| Formula | Space group | System | Method | Remark | Result | observed |
|---|---|---|---|---|---|---|
| SrAu$_2$Ga$_5$ | Immm | - | DFT-r2SCAN | - | real part of the dielectric function at 633 nm -11; absorptive part ε$_2$ of the complex permittivity for 633 nm light 27 | - |
| Ta$_2$Pt$_3$S$_8$ | Pbam | temp. 300 K | DFT-r2SCAN | - | median free path of the heat carriers 94 nm; median velocity of the phonons responsible for heat conduction 2.1 km s⁻¹; median lifetime of the phonons responsible for heat conduction 35 ps | - |
| LaMnInTe3 | Pnma | - | r²SCAN+rVV10 | - | total magnetic moment per atom 0.00 μB/atom | - |
| Ni$_6$CuGa$_5$ | Cmmm | - | DFT-r2SCAN | - | optical reflectivity R at 450 nm 40 %; optical reflectivity R at 550 nm 44 %; optical reflectivity R at 633 nm 50 %; optical reflectivity R at 650 nm 50 % | - |
| Zr$_2$Ti$_2$IrCu | P4/mmm | - | DFT-r2SCAN | - | a 3.112 Å; c-axis length 10.70 Å; crystallographic density D$_x$ 8.556 g/cc; average nearest-neighbor distance ⟨d$_{NN}$⟩ 2.775 Å | - |
| Cs2SnPbSe6 | P1 | +2% biaxial strain in the (001) plane | DFT-PBEsol | - | electron effective mass m* 0.47 m₀ | - |
| spinel MgSc2Se4 | Fd-3m | - | DFT-r2SCAN | - | B$_0$ 63 GPa | - |
| CdLa3O | Pm-3m | -1% uniaxial strain along [110] | optB88-vdW | doubtful | D(E) averaged from about 0.2 eV below to about 0.2 eV above E$_F$ 0.677 states/eV per atom | - |
| Ca$_2$NI | P6$_3$/mmc | - | DFT-r2SCAN | - | Fröhlich polaron constant α of conduction electrons 1.85; polaron binding energy for electrons 85 meV; electron-polaron mass m$_{pol}$ 1.0 m₀; average ħω_LO 45 meV | - |
| Ba$_{12}$IrPd$_6$ | R-3 | - | DFT-r2SCAN | - | Ba 5d projected DOS at the Fermi level (states/eV per Ba atom) 0.74; Ir 5d projected DOS at the Fermi level (states/eV per Ir atom) 0.17; Pd 4d projected DOS at the Fermi level (states/eV per Pd atom) 0.061 | - |
| K$_2$Sn$_2$S$_5$ | C2/c | conduction electrons | r²SCAN+SOC | - | Seebeck coefficient at 600 K and a carrier concentration of 1e+18 cm⁻³ -616 μV/K; Seebeck coefficient at 600 K and a carrier concentration of 1e+19 cm⁻³ -418 μV/K; Seebeck coefficient at 600 K and a carrier concentration of 1e+20 cm⁻³ -229 μV/K; Seebeck coefficient at 600 K and a carrier concentration of 1e+21 cm⁻³ -77 μV/K | - |
| Y$_3$Cu$_3$Al$_8$ | Immm | - | DFT-r2SCAN | - | avg. Bader charge (Y) 1.54 e; avg. Bader charge (Cu) -1.61 e; avg. Bader charge (Al) 0.03 e | - |
| NbWC$_2$ | Imm2 | - | DFT-r2SCAN | - | volume per atom 11.0 Å³/atom | - |
| CrCu5Ga2 | P4/mmm | - | DFT-r2SCAN | - | total magnetic moment per atom 0.00 μB/atom | - |
| rock-salt SrO | Fm-3m | - | G0W0 with spin-orbit coupling | - | theoretical VBM–CBM gap 5.60 eV | band gap = 5.77 eV |
| orthorhombic PdS$_2$(001) covered by hexagonal InN(10-10), coincidence cell 2 | - | - | r²SCAN+rVV10 | - | work of separation W$_{sep}$ 0.728 J m⁻²; smallest cross-interface atomic separation 1.68 Å; interface dipole Δ -0.499 eV | - |